Calculated properties

crystal & symmetry & system & theory & remark & result & measured \\
\hline
BaIn2P2 & P21/m & - & HSE06 + spin-orbit coupling & - & equilibrium electron-hole pair density of the undoped crystal at 600 K 3.7e+15 cm⁻³; equilibrium electron-hole pair density of the undoped crystal at 900 K 1.6e+17 cm⁻³ & - \\
Y4Ge2N & I4/mmm & - & r²SCAN & - & ρλ figure of merit along the worst transport axis 25.4 ×10⁻¹⁶ Ω m² & - \\
Ag2ZnAl & Imm2 & - & r²SCAN & - & mean atomic volume 16 Å³ per atom & - \\
HfSn & P213 & - & GGA-PBEsol & - & magnetic moment per atom 0.0 μ_B/atom & - \\
SrMgH4 & Cmc21 & - & r²SCAN & - & total (electronic + ionic) dielectric constant 12 & - \\
VCr2Mn & Immm & - & r²SCAN & - & dip position in the reflection spectrum 500 nm; reflectance at the dip 52 % & - \\
La2NiTiS5 & Cmc21 & - & r²SCAN & - & formation energy from the elements -1.9 eV/atom & - \\
Cu4ZnAl3 & Pmma & In-on-Al substitution (site 1 of 3), 1 in 12 & r²SCAN & doubtful & energy of substitution 1.0 eV & - \\
zinc-blende GaAs & F-43m & Cu on Ga's site next to Si on Ga's site & r²SCAN & - & transition level ε(0/−) measured from the VBM 0.22 eV & - \\
Hg2ZnS3 & Cmc21 & hole carriers & HSE06 + spin-orbit coupling & - & peak relaxation-time-normalized power factor at 300 K 8.0 ×10¹⁰ W/(m K² s); peak relaxation-time-normalized power factor at 600 K 27 ×10¹⁰ W/(m K² s); peak relaxation-time-normalized power factor at 900 K 47 ×10¹⁰ W/(m K² s) & - \\
MgGa2Al & Pnma & - & r²SCAN+rVV10 & - & elongation of the Wulff shape 1.1; Wulff shape flatness 1.11; fraction of the Wulff shape covered by the predominant {hkl} family 36 %; area-averaged γ of the equilibrium crystal shape (ECS) 0.82 J m⁻²; formation energy of a 5 nm nanoparticle 0.056 eV/atom; ECS sphericity 0.94 & - \\
Na2YSbO4 & P2/m & - & HSE & without LO-TO splitting & highest Γ-point phonon frequency 494 cm^-1 & - \\
Sc4SbS2 & Cmcm & - & HSE & - & calculated band gap E_g 0.0 eV & - \\
La3YIr8 & R3m & neutral Ir vacancy, site 3a at 0 0 0.81, Ir-rich & r²SCAN & - & unrelaxed defect formation energy 2.15 eV; net moment change 0.0 Bohr magnetons & - \\
orthorhombic BaZnOS(010) with a hexagonal ZnS(10-10) [4H polytype] overlayer & - & - & r²SCAN+rVV10 & - & work of separation 0.604 J m⁻²; smallest cross-interface atomic separation 2.37 Å; potential step due to the interface dipole 0.908 eV & - \\
EuZrS3 & Pnma & - & r²SCAN & - & ratio of bulk modulus to shear modulus 1.90; longitudinal wave speed c_L 5.09 km/s; v_t 2.83 km/s; Debye velocity 3.15 km/s; Debye temperature 330 K; minimal lattice thermal conductivity (k_min) 0.74 W/m·K & - \\
Sr2Pt3ZnSi4 & P-4m2 & - & r²SCAN & - & plasma energy 4.96 eV; RMS Fermi velocity 6.87 ×10⁵ m/s; product of electrical resistivity ρ and carrier mean free path λ 14.2 ×10⁻¹⁶ Ω m²; lowest free-carrier plasma energy 3.40 eV; highest plasma frequency ω_p in any direction 5.58 eV; ρλ along the most favorable axis 11.5 ×10⁻¹⁶ Ω m² & - \\
Sn3Bi3Sb & P-1 & 121Sb Mössbauer spectrum & r²SCAN+rVV10 & - & Sb isomer shift relative to InSb -1.95 mm/s; e²qQ for Sb 2.70 mm/s; EFG V_zz (Sb) -6.15 ×10²¹ V/m²; antimony electric field gradient (EFG) asymmetry parameter 0.71 & - \\
AgCuAl2Se4 & I-42m & - & r²SCAN & - & theoretical density 4.88 g/cm^3; E_compound − E_competing phases 34 meV atom⁻¹; E_coh 3.72 eV/atom & - \\
Ti2GaC0.75N0.25 & P63/mmc & random alloy & r²SCAN & - & average Ti–C bond length 2.10 Å; average Ti–N bond length 2.09 Å & - \\
K2PtF6 & P-3m1 & - & r²SCAN & - & in-plane (ab) electron effective mass 2.8 mₑ & - \\
NbS3-I & P-1 & - & HSE06 + spin-orbit coupling & - & intrinsic conductivity per unit relaxation time (σ/τ) at T = 600 K 0.00040 ×10¹⁸ per Ω m s; intrinsic conductivity per unit relaxation time (σ/τ) at T = 900 K 0.023 ×10¹⁸ per Ω m s & - \\
Y2IrAu & Fm-3m & - & r²SCAN & - & elastic stiffness C11 167 GPa; elastic stiffness C12 90.7 GPa; elastic stiffness C44 37.1 GPa & - \\
Au5Si & C2/m & - & DFT-LDA & - & calculated band gap E_g 0.0 eV & - \\
bazirite (BaZrSi3O9) & - & hole carriers & r²SCAN + spin-orbit coupling & - & thermoelectric power at 300 K and a carrier density of 1e+18 cm⁻³ 702 μV/K; thermoelectric power at 300 K and a carrier density of 1e+19 cm⁻³ 504 μV/K; thermoelectric power at 300 K and a carrier density of 1e+20 cm⁻³ 305 μV/K; thermoelectric power at 300 K and a carrier density of 1e+21 cm⁻³ 113 μV/K & - \\
Ag2Ga2TeSe3 & C2 & Se vacancy, site 4c at 0.25 0.23 0.29 & r²SCAN+rVV10 with HSE06 band edges & - & FWHM at 300 K of the luminescence from hole capture by a centre of charge -1 0.22 eV & - \\
Bi4V2O11 & P-1 & - & r²SCAN shifted to the HSE06 gap & - & RI (long-wavelength limit) 2.33; electronic part of the relative permittivity (ε_el) 5.41; RI at 589 nm 2.43; Δn(λ → ∞) 0.076; Δn(589 nm) 0.101; Abbe coefficient 16 & Bi2VO5.5 (alloy): refractive index = 2.42 (visible range, exact wavelength not stated; sol-gel film annealed at 650 C, spectroscopic ellipsometry) \\
hexagonal MoN(11-20) with a tetragonal TiAl3(112) overlayer & - & - & r²SCAN+rVV10 & - & work of separation 3.64 J m⁻²; smallest cross-interface atomic separation 2.05 Å; contact potential V_c 0.105 eV & - \\
SrY2Si3O10 & P-1 & - & r²SCAN & - & formation energy from the elements -3.4 eV/atom & - \\
SrAl & R-3m & - & r²SCAN+rVV10 & - & interband part of Im ε(ω) at a photon energy of 0.5 eV 50; interband part of Im ε(ω) at a photon energy of 0.75 eV 25; interband part of Im ε(ω) at a photon energy of 1 eV 15; interband part of Im ε(ω) at a photon energy of 1.25 eV 11; interband part of Im ε(ω) at a photon energy of 1.5 eV 17; interband part of Im ε(ω) at a photon energy of 2 eV 15 & - \\
InGaZnO4 & P2/m & W-on-In substitution, an ordered alloy & r²SCAN & W_In(+3) may not be converged & transition level ε(3+/2+) measured from the VBM 1.22 eV & - \\
Y2Cl3 & C2/m & negative charge carriers (e⁻) & HSE06 + spin-orbit coupling & - & thermoelectric power at 900 K and a carrier density of 1e+18 cm⁻³ -671 μV/K; thermoelectric power at 900 K and a carrier density of 1e+19 cm⁻³ -581 μV/K; thermoelectric power at 900 K and a carrier density of 1e+20 cm⁻³ -386 μV/K; thermoelectric power at 900 K and a carrier density of 1e+21 cm⁻³ -194 μV/K & - \\